Compound, Symmetry, Functional, Result
Ga2Sb4N3P3, "P3m1, No. 156", HSE06, unit cell volume 245.0 Å³; number of formula units Z 1
La2CoNi2, "Immm, No. 71", r²SCAN, volume of the unit cell (10 atoms) 197.3 Å³
Ru10Ir17, "F-43m, No. 216", r²SCAN, unit cell volume 1508 Å³; number of formula units Z 4
zinc-blende gallium nitride, -, LDA, volume of the unit cell 89.27 Å³; number of atoms in the cell 8; volume per atom 11.16 Å³
Li4Pt7As6, "Im-3m, No. 229", r²SCAN, unit cell volume 547.4 Å³; number of atoms in the cell 34
CeSi, Pnma, r²SCAN+D3, conventional cell volume (8 atoms) 191.6 Å³
Sr2MnHgO2Se2, "Cm, No. 8", r²SCAN, unit cell volume 358.4 Å³; number of formula units Z 2; volume per atom 22.40 Å³
Ba2LiAuAs2, "P-6m2, No. 187", PBEsol, cell volume 158.1 Å³; number of formula units Z 1